Computed values

In the lab, BaO (rock salt, Fm-3m) at ambient pressure shows a longitudinal speed of sound of 4.489 km/s (280 K, adiabatic, Hill average of single-crystal constants, ultrasonic pulse), a transverse speed of sound of 2.436 km/s (single crystal, 298 K, Hill average from single-crystal constants, ultrasonic pulse) and a Debye temperature of 296.4 K (280 K, from elastic constants, Hill average of single-crystal constants). PET-OMAD-S (machine-learned potential) predicts that rock-salt barium oxide (space group Fm-3m) (at p = 3 GPa) has a polycrystalline longitudinal sound velocity of 4.639 km/s, an aggregate shear-wave velocity VS of 2.519 km/s and a Debye temperature derived from elastic moduli of 307.7 K.
r2SCAN+rVV10 predicts that cubic Li2HgPb (space group Fm-3m) has a formation energy per atom of -0.33 eV per atom.
DFT (r2SCAN) gives cubic CaAu4Bi (space group F-43m) a formation energy per atom of -0.43 eV per atom.
r2SCAN+rVV10 gives BaTa2S4 (space group P212121) a mass density of 6.82 g/cm³ and a cohesive energy of 6.10 eV per atom.
DFT (r2SCAN) predicts that triclinic LiB5CH5 (space group P-1) has a formation energy per atom of -0.18 eV per atom.
WC predicts that ScAlN2 (space group R-3m) has a direction-averaged hole mass mh (harmonic mean) of 0.485 m_e.
hybrid DFT (HSE06) gives trigonal Ba2PdTiO6 (space group P3m1) a formation energy per atom of -2.29 eV per atom.
r2SCAN, of the electrons alone, at long wavelengths gives tetragonal LiTaN2 (space group I41/amd) a birefringence of 0.316 and an index of refraction (n) of 3.152.